Computed values

Formula	System	Method	Gold quadrupole splitting Δ [mm/s]
Heusler ErAu₂In	Mössbauer hyperfine parameters of 197Au	r2SCAN	0.00